Computed values

r2SCAN+rVV10 gives CuBrCl3 (P-1) an ε1 at 633 nm of 2.3 and an imaginary dielectric function ε2(633 nm) of 4.2. r2SCAN+rVV10 with HSE06 band edges gives a P4_2/mnm iron(II) fluoride (110)/Pmn2_1 Cu2CdSiS4 (110) stack an Ev(film) - Ev(substrate) of -0.371 eV and an Ec(film) - Ec(substrate) of 0.981 eV. DFT (r2SCAN) gives cadmium hafnate (CdHfO3) (R-3, rhombohedral) (on the lattice of MgHfO3) a frequency of the lowest Γ-point optical mode (negative values denote imaginary frequencies) of 119.3 cm⁻¹, a direction-averaged optical dielectric constant of 4.314, a n∞ (orientational average) of 2.077 and a birefringence n∥ − n⊥ relative to the optic axis of -0.102. r2SCAN+U gives NiFeGaO4 (Imma) a volume magnetization μ0M of 0.49 T.